monoclinic Al₃PSb₂ [Cm, monoclinic]
functional: PBE
conventional cell volume (Z = 4): 641.3 Å³
volume per atom: 26.72 Å³

cubic NiTa₆Zn [Pm3̄, cubic]
functional: PBE
unit cell volume: 135.6 Å³
number of formula units Z: 1

rhombohedral Al₄As₄BSb [R3m, rhombohedral]
functional: SevenNet-0 (machine-learned potential)
volume of the conventional unit cell (hexagonal axes, 30 atoms): 677.6 Å³
volume per atom: 22.59 Å³

trigonal C₂CuN₂Na [P3m1, trigonal]
functional: r²SCAN
unit cell volume: 81.96 Å³
number of atoms in the cell: 6

tetragonal Pd₃PtZn₂ [P4/mmm, tetragonal]
functional: r2SCAN+SOC
unit-cell volume: 85.61 Å³
number of formula units Z: 1

orthorhombic O₃Rb₂Zr [Cmcm, orthorhombic]
functional: r2SCAN+rVV10
cell volume: 460.6 Å³
number of formula units Z: 4

trigonal GeO₆RhSb [P3̄1c, trigonal]
functional: r²SCAN
cell volume (18 atoms): 187.9 Å³

pyrochlore Ge₂O₇Y₂ [Fd3̄m, cubic]
functional: r2SCAN+rVV10
unit cell volume: 968.0 Å³
number of atoms in the cell: 88

tetragonal TaTiZn₄ [P4/mmm, tetragonal]
functional: HSEsol+SOC
volume of the unit cell (Z = 1): 88.62 Å³

rhombohedral K₆O₇Si₂ [R3̄, rhombohedral]
functional: PBEsol
conventional cell volume (hexagonal axes): 806.0 Å³
number of atoms in the cell: 45

rhombohedral Mo₃Ta₅ [R32, rhombohedral]
functional: EAM (force field)
unit cell volume (hexagonal axes, Z = 3): 416.3 Å³

monoclinic Al₂AsInP₂ [Cm, monoclinic]
functional: PBEsol
unit cell volume: 272.8 Å³
number of formula units Z: 2

monoclinic O₈Ta₂W [Cm, monoclinic]
functional: PBEsol
volume of the unit cell (Z = 2): 303.5 Å³
volume per atom: 13.79 Å³

MoGePt [I4mm]
functional: PBEsol
unit cell volume (6 atoms): 91.01 Å³

monoclinic HfN₄Zr₅ [Pm, monoclinic]
functional: r²SCAN
unit cell volume: 144.3 Å³
number of formula units Z: 1

Cu3Ge2Nb2O12 [C2/m]
functional: r2SCAN+U
volume of the unit cell (38 atoms): 397.5 Å³